We ran WC on Sr8RuIr3 (space group No. 221) and found that its calculated electronic band gap is 0.00 eV. When HfZn2Ga (space group P4/mmm) is calculated with DFT-r2SCAN (remark: metallic, and in good metals electrons carry most of the heat), the B/G is 1.52, the longitudinal sound velocity v_L is 4.74 km s⁻¹, the speed of sound (transverse waves) is 2.80 km s⁻¹, the mean sound speed is 3.10 km s⁻¹, the Debye temperature T_D is 367 K and the lower limit of lattice thermal conductivity is 0.91 W/m·K. We ran DFT-PBEsol on Y6Co4NiPd (space group No. 139) (uniaxially strained by -2.4% along [100]) (remark: without LO-TO splitting) and found that its highest optical phonon frequency at Γ is 200 cm⁻¹. We ran DFT-HSE06 on a vacant In site in AgHg2InSe4 (space group No. 8) and found that its (1+/0) CTL above the VBM is 0.23 eV and its (1+/0) CTL below the CBM is 0.00 eV. When the (101) surface of Rh2MnSb (space group I4/mmm) (ending in Mn over Rh) is calculated with DFT-r2SCAN, the electron work function is 3.79 eV. We ran r2SCAN+rVV10 on Rb5Nb2S4Br9 (space group No. 71) and found that its electron mass parallel to the a-axis is 1.8 mₑ and its b-axis electron effective mass is 32 mₑ. We ran r2SCAN+rVV10 on Y5SbSe4 (space group No. 71) and found that its electric field gradient V_zz at Sb is -2.34 ×10²¹ V/m², its η_Q(Sb) is 0.91, its absolute value of the nuclear quadrupole coupling constant of antimony is 30.8 MHz and its highest Sb NQR frequency is 8.26 MHz. When the Ru(0001)/tetragonal zirconia-structured ZrO2(001) interface is calculated with r2SCAN+rVV10 (remark: this method failed a lab check: a work of adhesion's change between two substrates), the ideal work of separation (W_sep) is 1.66 J m-2, the min(W_sep, 2γ_metal) is 1.66 J m-2 and the contact angle θ is 119 degrees. We ran r2SCAN with spin–orbit coupling on p-type conduction in Ba3Ag2S4 (space group No. 12) and found that its thermoelectric power at 600 K and a carrier density of 1e+18 cm⁻³ is 700 μV/K, its thermoelectric power at 600 K and a carrier density of 1e+19 cm⁻³ is 502 μV/K, its thermoelectric power at 600 K and a carrier density of 1e+20 cm⁻³ is 308 μV/K and its thermoelectric power at 600 K and a carrier density of 1e+21 cm⁻³ is 140 μV/K. When Ti3ZnO (space group No. 221) is calculated with DFT-PBEsol, the volume per atom is 13.3 Å^3/atom. We ran r2SCAN+rVV10 on Ga(NH3)F3 (space group No. 39) and found that its exfoliation energy of the unrelaxed monolayer is 216.3 meV/Å², its interlayer d-spacing of the bulk is 4.78 angstrom and its shortest interlayer contact distance d_min is 1.86 angstrom. We ran DFT-r2SCAN on Y5Ru19P12 (space group No. 189) and found that its single-crystal elastic constant C11 is 343 GPa, its single-crystal elastic constant C12 is 196 GPa, its single-crystal elastic constant C13 is 154 GPa, its single-crystal elastic constant C33 is 321 GPa and its single-crystal elastic constant C44 is 122 GPa. When Er4Ni3Si (space group No. 25) is calculated with DFT-r2SCAN, the ρ(300 K) is 52.0 uOhm cm. We ran r2SCAN+rVV10 on CoCrSe2 (space group No. 25) and found that its average self-force constant of Co is 121 N/m, its average self-force constant of Cr is 181 N/m and its average self-force constant of Se is 131 N/m. When interstitial Cu in Au2(SeO3)2(SeO4) (space group Cmc21) is calculated with r2SCAN+rVV10 with HSE06 band edges (remark: further charges may be stable), the number of unpaired electrons in the +2 charge state is 1, the number of unpaired electrons in the +1 charge state is 0.00 and the number of unpaired electrons in the 0 charge state is 1. When a vacant Sc site in Sc3GaO6 (space group No. 148) is calculated with r2SCAN with HSE06 band edges, the PL FWHM (300 K, electron capture, initial charge -2) is 0.68 eV. When HfWTi2C4 (space group No. 160) is calculated with PET-OMAD-S (machine-learned potential), the K_0 is 264 GPa. When a TlO3Cl(11-20) slab (space group No. 160) (8.9-Å-thick slab) is calculated with GAM, the conduction band minimum below the vacuum level is 2.45 eV. When Fe2Rh5Pt (space group No. 139) is calculated with PET-OMat-S (machine-learned potential), the K_0 is 96 GPa. We ran DFT-r2SCAN on SrPt2Au10 (space group No. 69) and found that its ε′(633 nm) is -5.6 and its imaginary permittivity ε″ at 633 nm is 17. When Ag2Zn2F7 (space group Fd-3m) is calculated with DFT-r2SCAN, the R at λ = 450 nm is 3 %, the R at λ = 550 nm is 7 %, the R at λ = 633 nm is 5 % and the R at λ = 650 nm is 5 %. When NbCr8 (space group No. 139) is calculated with PET-OMat-S (machine-learned potential), the volume per atom is 12.3 Å^3/atom. We ran DFT-r2SCAN on Sc8In2Ga (space group Immm) and found that its Sc–Ga nearest-neighbor distance is 2.72 angstrom, its Sc–In nearest-neighbor distance is 3.05 angstrom and its nearest-neighbour Sc–Sc distance is 3.09 angstrom. We ran DFT-r2SCAN on Dy2MgSi2 (space group No. 127) and found that its partial DOS of Dy 5d states at E_F per eV and Dy atom is 0.49 and its partial DOS of Si 3p states at E_F per eV and Si atom is 0.15.